Calculated properties

Within r²SCAN, Na₅O₁₂Pu₃ [No. 148] is found to have a cell volume (hexagonal axes) of 830.4 Å³, a number of atoms in the cell of 60 and a volume per atom of 13.84 Å³. Al₅Ir₄Ti [No. 123] was studied in r²SCAN, where its cell volume V (10 atoms) equals 139.8 Å³. Within r²SCAN, Al₃C₃Ta₄Ti₂ [No. 15] is found to have a conventional cell volume of 676.3 Å³, a number of atoms in the cell of 48 and a volume per atom of 14.09 Å³. Within r²SCAN, Y2AsO2 [P-3m1] is found to have a unit cell volume (5 atoms) of 88.10 Å³ and a volume per atom of 17.62 Å³. Within r²SCAN, CrLaOS [No. 129] is found to have a unit-cell volume of 142.0 Å³, a number of formula units Z of 2 and a volume per atom of 17.75 Å³. Within revPBE0, Rb2TlKH4 [Cmmm] is found to have a unit cell volume of 408.5 Å³ and a number of atoms in the cell of 16. CeNaPu₂S₄ [No. 10] was studied in r²SCAN, where its unit cell volume (8 atoms) equals 188.0 Å³. Within HSE, BaP₂Ta [No. 166] is found to have a unit cell volume (hexagonal axes, 12 atoms) of 265.1 Å³. OZr₃ [No. 182] was studied in r²SCAN, where its conventional cell volume equals 143.7 Å³ and its number of atoms in the cell equals 8. Au₂NaP [No. 141] was studied in r2SCAN+rVV10, where its unit cell volume (32 atoms) equals 673.0 Å³. Within GGA-PBEsol, Pb2CGe [P3m1] is found to have a volume of the unit cell of 196.0 Å³ and a number of atoms in the cell of 8. B2 AlSc was studied in GGA-PBEsol, where its unit cell volume (Z = 1) equals 37.44 Å³. CuNbNi₂ [No. 123] was studied in GGA-PBEsol, where its unit cell volume (Z = 1) equals 50.02 Å³. Within r²SCAN, Co₂N [No. 162] is found to have a unit cell volume (9 atoms) of 79.44 Å³. Within r²SCAN, K2F [P-3m1] is found to have a unit cell volume of 97.65 Å³ and a number of atoms in the cell of 3. Al₃Y₄Zn [No. 123] was studied in PET-OMat-S (machine-learned potential), where its volume of the unit cell (Z = 1) equals 186.2 Å³.